Simulation summary

Within r2SCAN, YInSn2 [I4/mmm] is found to have a ρλ product along the least favorable axis of 17.0 ×10⁻¹⁶ Ω m².